DFT results

With r²SCAN with HSE06 band edges, we obtain for antisite La on the Ag sublattice (La_Ag) in LaAgOTe (P4/nmm) a unpaired electrons (charge -4) of 0.00.

With r²SCAN with HSE06 band edges, we obtain for a native Zn interstitial (Zn_i) in HgZn2S3 (Fdd2) a unpaired electrons (charge +2) of 0.00, a unpaired electrons (charge +1) of 1 and a unpaired electrons (charge 0) of 0.00.

With r²SCAN with HSE06 band edges, we obtain for Mg on the In site (Mg_In) in orthorhombic AgInS2 a unpaired electrons (charge +1) of 0.00, a unpaired electrons (charge 0) of 1 and a unpaired electrons (charge -1) of 0.00.

Calculations on the Sn vacancy (V_Sn) in Ca2SnO4 (Imma) with r²SCAN with HSE06 band edges (remark: further charges may be stable) yield a unpaired electrons (charge +2) of 0.00, a unpaired electrons (charge +1) of 1, a unpaired electrons (charge 0) of 0.00, a unpaired electrons (charge -1) of 1, a unpaired electrons (charge -2) of 2 and a unpaired electrons (charge -3) of 1.